The 3d5/2 core orbital of tellurium in trigonal GeSb2Te4 was studied in HSE06 hybrid DFT, where its binding energy below the valence band edge equals 569.49 eV.
Ba8O7(O2) (space group P4/mbm, No. 127) was studied in r2SCAN meta-GGA, where its shear modulus μ equals 37 GPa and its E equals 95 GPa.
K3AlF6 (space group Fm-3m, No. 225) was studied in r2SCAN + spin-orbit coupling, where its SOC-corrected r2SCAN band gap equals 7.41 eV.
Within r2SCAN meta-GGA, Y2Pd3AuSi4 (space group P-4m2, No. 115) is found to have a mean Bader charge on yttrium atoms of 1.77 e, a mean Bader charge on palladium atoms of -1.23 e, a mean Bader charge on gold atoms of -1.12 e and a mean Bader charge on silicon atoms of 0.32 e.